Crystal, Space group, Functional, Result
La2Sn, P63/mmc, DFT (r2SCAN), unit cell volume 193.5 Å³; number of atoms in the cell 6; volume per atom 32.24 Å³
LuOs₃B₂, "P6/mmm, No. 191", DFT (r2SCAN), volume of the unit cell 78.72 Å³; number of formula units Z 1; volume per atom 13.12 Å³
MgZr3Au2NiAl2, Amm2, BEEF-vdW, cell volume V (18 atoms) 333.4 Å³
AsSeI, P21/c, HSEsol, conventional cell volume (12 atoms) 361.7 Å³